Q: What does r2SCAN meta-GGA give for η-Nb3Ni2Si?
A: The R at λ = 450 nm is 54 %, the R at λ = 550 nm is 54 %, the R at λ = 633 nm is 56 % and the R at λ = 650 nm is 57 %.

Q: What does r2SCAN meta-GGA give for Mg3PdAu intermetallic (space group Cmcm)?
A: The R at λ = 450 nm is 67 %, the R at λ = 550 nm is 70 %, the R at λ = 633 nm is 71 % and the R at λ = 650 nm is 72 %.

Q: What does r2SCAN meta-GGA give for TiPd8Zn2 intermetallic (space group C2/m)?
A: The R at λ = 450 nm is 63 %, the R at λ = 550 nm is 67 %, the R at λ = 633 nm is 67 % and the R at λ = 650 nm is 67 %.

Task: estimate the r2SCAN meta-GGA result for Mg3PtBi intermetallic (space group P21/m).
Answer: R at λ = 450 nm 58 %, R at λ = 550 nm 56 %, R at λ = 633 nm 53 % and R at λ = 650 nm 53 %

Q: What does r2SCAN meta-GGA give for HfNi2Al5 intermetallic (space group I4/mmm)?
A: The R at λ = 450 nm is 47 %, the R at λ = 550 nm is 51 %, the R at λ = 633 nm is 52 % and the R at λ = 650 nm is 53 %.

Task: estimate the r2SCAN meta-GGA result for Y5RuPd4 intermetallic (space group P4/mmm).
Answer: R at λ = 450 nm 39 %, R at λ = 550 nm 49 %, R at λ = 633 nm 58 % and R at λ = 650 nm 60 %

Task: estimate the r2SCAN meta-GGA result for SrPdGa11 intermetallic (space group C2/m).
Answer: R at λ = 450 nm 77 %, R at λ = 550 nm 77 %, R at λ = 633 nm 78 % and R at λ = 650 nm 78 %

Task: estimate the r2SCAN meta-GGA result for La6Ge3N2 (space group I4/mmm).
Answer: R at λ = 450 nm 40 %, R at λ = 550 nm 38 %, R at λ = 633 nm 41 % and R at λ = 650 nm 41 %

Task: estimate the r2SCAN meta-GGA result for SrPdZn intermetallic (space group P63/mmc).
Answer: R at λ = 450 nm 52 %, R at λ = 550 nm 59 %, R at λ = 633 nm 55 % and R at λ = 650 nm 54 %

Task: estimate the r2SCAN meta-GGA result for Rh5Zn4Sn intermetallic (space group P4/mmm).
Answer: R at λ = 450 nm 51 %, R at λ = 550 nm 54 %, R at λ = 633 nm 54 % and R at λ = 650 nm 54 %

Q: What does r2SCAN meta-GGA give for ScTiCu4ZnGa (space group P4/mmm)?
A: The R at λ = 450 nm is 38 %, the R at λ = 550 nm is 39 %, the R at λ = 633 nm is 46 % and the R at λ = 650 nm is 48 %.

Q: What does r2SCAN meta-GGA give for LaHf2Rh2 intermetallic (space group I4/mmm)?
A: The R at λ = 450 nm is 48 %, the R at λ = 550 nm is 51 %, the R at λ = 633 nm is 53 % and the R at λ = 650 nm is 53 %.

Q: What does r2SCAN meta-GGA give for Sc4Au3Ga intermetallic (space group R-3m)?
A: The R at λ = 450 nm is 43 %, the R at λ = 550 nm is 41 %, the R at λ = 633 nm is 41 % and the R at λ = 650 nm is 41 %.

Q: What does r2SCAN meta-GGA give for CsCl-type FeCo?
A: The R at λ = 450 nm is 49 %, the R at λ = 550 nm is 50 %, the R at λ = 633 nm is 53 % and the R at λ = 650 nm is 53 %.

Task: estimate the r2SCAN meta-GGA result for Pd2AgAu9 intermetallic (space group P4/mmm).
Answer: R at λ = 450 nm 55 %, R at λ = 550 nm 57 %, R at λ = 633 nm 60 % and R at λ = 650 nm 62 %

Q: What does r2SCAN meta-GGA give for La3Ni2B2N3 (space group I4/mmm)?
A: The R at λ = 450 nm is 35 %, the R at λ = 550 nm is 34 %, the R at λ = 633 nm is 29 % and the R at λ = 650 nm is 28 %.

Task: estimate the r2SCAN meta-GGA result for Ca3GaN (calcium gallium nitride) (space group Pm-3m).
Answer: R at λ = 450 nm 15 %, R at λ = 550 nm 24 %, R at λ = 633 nm 26 % and R at λ = 650 nm 26 %

Q: What does r2SCAN meta-GGA give for Mg2Pd3Al5 intermetallic (space group Cmc21)?
A: The R at λ = 450 nm is 60 %, the R at λ = 550 nm is 66 %, the R at λ = 633 nm is 67 % and the R at λ = 650 nm is 67 %.

Task: estimate the r2SCAN meta-GGA result for Nb2Rh3Pt (space group Cmmm).
Answer: R at λ = 450 nm 60 %, R at λ = 550 nm 62 %, R at λ = 633 nm 63 % and R at λ = 650 nm 63 %

Task: estimate the r2SCAN meta-GGA result for SrRuSn3 (space group I4mm).
Answer: R at λ = 450 nm 48 %, R at λ = 550 nm 49 %, R at λ = 633 nm 53 % and R at λ = 650 nm 54 %

Task: estimate the r2SCAN+rVV10 result for Pt2PTe2 (space group P63/mmc).
Answer: R at λ = 450 nm 56 %, R at λ = 550 nm 58 %, R at λ = 633 nm 59 % and R at λ = 650 nm 59 %

Task: estimate the r2SCAN meta-GGA result for Rh2MoO6 (space group P42/mnm).
Answer: R at λ = 450 nm 32 %, R at λ = 550 nm 42 %, R at λ = 633 nm 49 % and R at λ = 650 nm 49 %

Q: What does r2SCAN meta-GGA give for NaEuB12 (sodium europium boride) (space group Fm-3m)?
A: The R at λ = 450 nm is 29 %, the R at λ = 550 nm is 20 %, the R at λ = 633 nm is 16 % and the R at λ = 650 nm is 15 %.

Task: estimate the r2SCAN meta-GGA result for ScNi3 (space group Pm-3m).
Answer: R at λ = 450 nm 58 %, R at λ = 550 nm 61 %, R at λ = 633 nm 63 % and R at λ = 650 nm 63 %

Task: estimate the r2SCAN meta-GGA result for Ca4La2As3O2 (space group I4/mmm).
Answer: R at λ = 450 nm 31 %, R at λ = 550 nm 28 %, R at λ = 633 nm 24 % and R at λ = 650 nm 24 %

Task: estimate the r2SCAN meta-GGA result for Ta4AlB10 (tantalum aluminum boride) (space group P6/mmm).
Answer: R at λ = 450 nm 53 %, R at λ = 550 nm 60 %, R at λ = 633 nm 66 % and R at λ = 650 nm 66 %

Task: estimate the r2SCAN+rVV10 result for La3CSe2 (space group C2/c).
Answer: R at λ = 450 nm 24 %, R at λ = 550 nm 27 %, R at λ = 633 nm 27 % and R at λ = 650 nm 27 %

Task: estimate the r2SCAN+rVV10 result for BaSrNi3 intermetallic (space group P3m1).
Answer: R at λ = 450 nm 47 %, R at λ = 550 nm 47 %, R at λ = 633 nm 49 % and R at λ = 650 nm 50 %

Task: estimate the r2SCAN+rVV10 result for PrAuBi2 intermetallic (space group P4/nmm).
Answer: R at λ = 450 nm 61 %, R at λ = 550 nm 63 %, R at λ = 633 nm 63 % and R at λ = 650 nm 63 %

Q: What does r2SCAN meta-GGA give for LaRuC2 (lanthanum ruthenium carbide) (space group Amm2)?
A: The R at λ = 450 nm is 41 %, the R at λ = 550 nm is 42 %, the R at λ = 633 nm is 45 % and the R at λ = 650 nm is 47 %.

Q: What does r2SCAN meta-GGA give for YAgIn (space group P-62m)?
A: The R at λ = 450 nm is 46 %, the R at λ = 550 nm is 49 %, the R at λ = 633 nm is 56 % and the R at λ = 650 nm is 55 %.

Task: estimate the r2SCAN meta-GGA result for SrY2Zn3 (space group P4/mmm).
Answer: R at λ = 450 nm 50 %, R at λ = 550 nm 49 %, R at λ = 633 nm 52 % and R at λ = 650 nm 53 %